Simulation summary

| crystal | symmetry | case | method | remark | result |
|---|---|---|---|---|---|
| alpha-GaN | - | Mg-In pair (Mg_Ga–In_Ga) | HSE06 | a level of In_Ga–Mg_Ga(0) may be missing | transition level above valence band (0/-1) 0.12 eV; transition level below conduction band (0/-1) 3.08 eV |
| tetragonal Ba-Pt-Ga compound BaPt2Ga2 | P4/nmm | - | r²SCAN | - | states at the Fermi level 0.48 per eV per atom |